Calculated properties

hybrid DFT (HSE06) gives triclinic Tl2GaTiCl6 (P-1) a magnitude of the largest Ti magnetic moment within atomic spheres of 0.82 Bohr magnetons.
hybrid DFT (HSE06) gives scheelite-type BaWO4 (I41/a) an isotropic shear modulus of 25.6 GPa, an isotropic modulus of elasticity E of 67.2 GPa, an isotropic Poisson's ratio of 0.310, an elastic modulus C11 of 94.8 GPa, an elastic modulus C12 of 50.7 GPa and an elastic modulus C13 of 40.4 GPa.
hybrid DFT (HSE06) gives monoclinic Ca2ZnNSb (P21/m) a theoretical VBM–CBM gap of 0.82 eV.
r²SCAN shifted to the HSE06 gap gives orthorhombic AgScSnS4 (Imma) a RI (long-wavelength limit) of 2.76, an ε_∞ of 7.62, a n at 589 nm of 2.95, a double refraction at long wavelengths of 0.085, a birefringence at 589 nm of 0.122 and a direct-transition absorption onset at α = 1 × 10⁴ cm⁻¹ of 1.03 eV.
DFT (r2SCAN) gives triclinic BiTiNbO6 (P1) (remark: signs depend on the cell's orientation) a piezoelectric coefficient e11 of 0.00 C/m², a piezoelectric coefficient e12 of -0.35 C/m², a piezoelectric coefficient e13 of -0.02 C/m², a piezoelectric coefficient e14 of 0.09 C/m², a piezoelectric coefficient e15 of -0.29 C/m² and a piezoelectric coefficient e16 of 0.33 C/m².
r²SCAN+rVV10 gives monoclinic RbCaCuCl4 (P21/m) an E_form of -2.03 eV per atom.
DFT (r2SCAN) predicts that tau1-Fe3Al3Si2 has a plasma frequency ω_p of 1.09 eV, an RMS Fermi velocity of 1.32 ×10⁵ m/s, a λ × ρ_0 of 61.5 ×10⁻¹⁶ Ω m², a lowest plasma frequency ω_p of 0.69 eV, a ħω_p (max) of 1.54 eV and an electrical resistivity times electron mean free path (ρ·λ) for transport along the best axis of 33.8 ×10⁻¹⁶ Ω m².
r²SCAN+rVV10 predicts that monoclinic K2(SH)I (P21/m) has a density-of-states mass of conduction electrons of 0.37 m₀, a conduction-band effective DOS at room temperature of 5.7e+18 per cm³, an energy separation to the next conduction band of 0.54 eV, a m_h* of 3.1 m₀, a hole DOS mass m_dh of 2.9 m₀ and a VB effective density of states at room temperature of 1.2e+20 per cm³.
r²SCAN+U predicts that cubic GeV2O4 (Fd-3m) has a net spin moment of 0.00 μ_B/atom.
DFT-PBEsol predicts that orthorhombic Ca2Pd3O5 (Cmmm) (at 15 gigapascals) (remark: doubtful) has a N(E) within ~0.2 eV of E_F of 0.492 states/eV per atom.
hybrid DFT (HSE06) predicts that triclinic C14H10N2O (P-1) has a theoretical VBM–CBM gap of 3.67 eV.
DFT (r2SCAN) gives a self-localized electron in tetragonal Ta2FePtSn2 (I-42d) (remark: no self-trapped carrier was found) a polaron stabilization energy of 0.00 eV.
DFT (r2SCAN) predicts that hexagonal LaCo6Si4(10-10) surface (P-6m2) (top layer La, then Co and, on the other side, top layer 2 Co, then Si, Si, 2 Co and Co) has an average surface energy of 2.02 J m-2 and a directionally averaged mean tensile surface stress f of 0.9 N/m.
DFT (r2SCAN) predicts that CaMo6Se8 (R-3) has a plasma frequency ω_p of 1.07 eV, an RMS Fermi velocity of 1.31 ×10⁵ m/s, a λ × ρ_0 of 66.0 ×10⁻¹⁶ Ω m², a lowest plasma frequency ω_p of 1.03 eV, a ħω_p (max) of 1.15 eV and an electrical resistivity times electron mean free path (ρ·λ) for transport along the best axis of 58.3 ×10⁻¹⁶ Ω m².
r²SCAN+rVV10 gives C13H16N2S (P-1) a C24 of 0.4 GPa, a C25 of 1.5 GPa, a C26 of -2.8 GPa, a C34 of -0.4 GPa, a C35 of -1.1 GPa and a C36 of 0.7 GPa.
r²SCAN+U predicts that orthorhombic BiCr2TiO8 (Cmmm) (remark: has imaginary modes) has a maximum imaginary frequency in the phonon spectrum (given as negative) of -388 cm^-1.
a model fitted to full electron-phonon transport (PBEsol, on bands fitted to HSE06's, with spin-orbit coupling) gives cadmium silicon phosphide chalcopyrite a peak directionally averaged thermoelectric power factor for holes, predicted by a model fit to full matrix elements of 11 μW/(cm K²).
r²SCAN+U and HSE06 gives rhombohedral CaNi3(CO3)4 (R32) a largest longitudinal component of the piezoelectric stress tensor in any direction of 0.41 C/m², a maximum longitudinal piezoelectric strain constant of 5.2 pC/N, a maximum shear piezoelectric response d_shear of 12.6 pC/N, an absolute value of the hydrostatic piezoelectric charge coefficient of 0.0 pC/N, a maximum g_33 over all directions of 70.2 mV m/N and a maximum thickness-mode electromechanical coupling coefficient k_t² of 1.0 %.
r²SCAN+U predicts that orthorhombic Fe2OF3 (Amm2) has an E_VBM − E_VBM(opposite spin) of 1.43 eV and an energy separation between the spin-up and spin-down conduction band minima of 2.31 eV.
r²SCAN + spin-orbit coupling predicts that orthorhombic TiFeSi (Pnma) has a magnetocrystalline anisotropy K of 0.48 MJ/m³, an anisotropy energy E_ani of 0.12 meV per magnetic atom, a magnetic anisotropy field H_K of 2.1 T, a magnetic hardness parameter κ of 1.34, an upper bound on (BH)_max of 66 kJ/m³ and a spin-only saturation magnetization μ₀M_s of 0.58 T.
r²SCAN+rVV10 with HSE06 band edges gives Te vacancy in KLaTe2 (R-3m) (remark: further charges may be stable) an unpaired electron count at charge +2 of 0.00 and an unpaired electron count at charge +1 of 1.
r²SCAN+rVV10 predicts that Rb3K3SrI8 (R-3m) has an effective mass of electrons of 0.36 m₀.
r²SCAN+D3(BJ) gives monoclinic gallium selenide (GaSe) (C2/m) (using the GaTe cell parameters) a softest optical mode frequency at q = 0 (negative if unstable) of 48.52 cm^-1.
hybrid DFT (HSE06) gives cubic MgCoIrSn (F-43m) a theoretical VBM–CBM gap of 0.00 eV.